Computed values

Calculations on barium hafnium zirconium oxide (Ba2HfZrO6) (Fm-3m) with DFT-r2SCAN yield a √⟨u²⟩ per Cartesian component for Ba at 298 K of 0.083 Å, a √⟨u²⟩ per Cartesian component for Hf at 298 K of 0.053 Å, a √⟨u²⟩ per Cartesian component for Zr at 298 K of 0.055 Å and a √⟨u²⟩ per Cartesian component for O at 298 K of 0.097 Å.
With DFT-r2SCAN, we obtain for TiNiSi-type MnNiSi a √⟨u²⟩ per Cartesian component for Mn at 298 K of 0.070 Å, a √⟨u²⟩ per Cartesian component for Ni at 298 K of 0.065 Å and a √⟨u²⟩ per Cartesian component for Si at 298 K of 0.067 Å.
With DFT-r2SCAN, we obtain for the Sc-Ni compound ScNi5 (P6/mmm) a √⟨u²⟩ per Cartesian component for Sc at 298 K of 0.097 Å and a √⟨u²⟩ per Cartesian component for Ni at 298 K of 0.075 Å.
Calculations on Th(AsO4)F (C2/m) with DFT-r2SCAN yield a √⟨u²⟩ per Cartesian component for Th at 298 K of 0.074 Å, a √⟨u²⟩ per Cartesian component for As at 298 K of 0.076 Å, a √⟨u²⟩ per Cartesian component for O at 298 K of 0.114 Å and a √⟨u²⟩ per Cartesian component for F at 298 K of 0.147 Å.
With DFT-r2SCAN, we obtain for ZrSnO4 (I-4m2) a √⟨u²⟩ per Cartesian component for Zr at 298 K of 0.063 Å, a √⟨u²⟩ per Cartesian component for Sn at 298 K of 0.061 Å and a √⟨u²⟩ per Cartesian component for O at 298 K of 0.087 Å.
With DFT-r2SCAN, we obtain for scandium cobalt germanide (Sc4Co7Ge6) (Im-3m) a √⟨u²⟩ per Cartesian component for Sc at 298 K of 0.074 Å, a √⟨u²⟩ per Cartesian component for Co at 298 K of 0.065 Å and a √⟨u²⟩ per Cartesian component for Ge at 298 K of 0.067 Å.
With r2SCAN+rVV10, we obtain for thallium scandium selenide (TlScSe2) (R-3m) a √⟨u²⟩ per Cartesian component for Tl at 298 K of 0.148 Å, a √⟨u²⟩ per Cartesian component for Sc at 298 K of 0.094 Å and a √⟨u²⟩ per Cartesian component for Se at 298 K of 0.093 Å.
Calculations on BaZnTe2O7 (Ama2) with DFT-r2SCAN yield a √⟨u²⟩ per Cartesian component for Ba at 298 K of 0.090 Å, a √⟨u²⟩ per Cartesian component for Zn at 298 K of 0.080 Å, a √⟨u²⟩ per Cartesian component for Te at 298 K of 0.070 Å and a √⟨u²⟩ per Cartesian component for O at 298 K of 0.093 Å.
Calculations on SrSn(PO4)2 (C2/c) with DFT-r2SCAN yield a √⟨u²⟩ per Cartesian component for Sr at 298 K of 0.094 Å, a √⟨u²⟩ per Cartesian component for Sn at 298 K of 0.067 Å, a √⟨u²⟩ per Cartesian component for P at 298 K of 0.070 Å and a √⟨u²⟩ per Cartesian component for O at 298 K of 0.095 Å.
Calculations on HfSeS (P21/m) with r2SCAN+rVV10 yield a √⟨u²⟩ per Cartesian component for Hf at 298 K of 0.092 Å, a √⟨u²⟩ per Cartesian component for Se at 298 K of 0.087 Å and a √⟨u²⟩ per Cartesian component for S at 298 K of 0.088 Å.
With DFT-r2SCAN, we obtain for NaPr(SeO4)2 (P-1) a √⟨u²⟩ per Cartesian component for Na at 298 K of 0.164 Å, a √⟨u²⟩ per Cartesian component for Pr at 298 K of 0.083 Å, a √⟨u²⟩ per Cartesian component for Se at 298 K of 0.088 Å and a √⟨u²⟩ per Cartesian component for O at 298 K of 0.122 Å.
Calculations on Ca4Ag3F12 (Im-3) with DFT-r2SCAN yield a √⟨u²⟩ per Cartesian component for Ag at 298 K of 0.163 Å, a √⟨u²⟩ per Cartesian component for Ca at 298 K of 0.106 Å and a √⟨u²⟩ per Cartesian component for F at 298 K of 0.161 Å.